Crystal & Space group & Method & Result \\
\hline
titanium mercury chloride Ti$_2$HgCl$_4$ & C2/m & r²SCAN+D3(BJ) & cell volume V 340.6 Å³; number of formula units Z 2 \\
magnesium nickel sulfide MgNi$_3$S$_4$ & P$\bar{4}$3m & LDA & cell volume V 126.1 Å³; number of formula units Z 1; volume per atom 15.76 Å³ \\
HfTiVInC & Pmmm & SevenNet-0 (machine-learned potential) & cell volume V 77.72 Å³; number of formula units Z 1; volume per atom 15.54 Å³ \\
Sr-Ca-Rh-Sn compound SrCaRh$_4$Sn$_4$ & Cmmm & PET-OMAD-S (machine-learned potential) & cell volume V 431.6 Å³; number of formula units Z 2 \\
Ba2HfSe4 & I4/mmm & r²SCAN & cell volume V (14 atoms) 437.6 Å³ \\
titanium antimonide Ti$_3$Sb & Pm$\bar{3}$m & r²SCAN & cell volume V (4 atoms) 71.21 Å³ \\
barium calcium sulfide BaCaS$_2$ & R$\bar{3}$m & r²SCAN & cell volume V (hexagonal axes) 334.3 Å³; number of formula units Z 3 \\
CuNiO2 & C2/m & vdW-DF-cx & cell volume V 81.59 Å³; number of atoms in the cell 8; volume per atom 10.20 Å³ \\
palladium gallium fluoride PdGaF$_6$ & C2/m & rev-vdW-DF2 & cell volume V (16 atoms) 204.6 Å³; volume per atom 12.79 Å³ \\
copper tin antimonide CuSnSb & I4mm & r²SCAN+D3(BJ) & cell volume V 129.6 Å³; number of formula units Z 2 \\
MgZn$_7$S$_5$Se$_3$ & P3m1 & SevenNet-0 (machine-learned potential) & cell volume V (16 atoms) 349.5 Å³ \\
Zn-Al compound ZnAl$_4$ & Ccce & PBEsol & cell volume V (20 atoms) 348.9 Å³ \\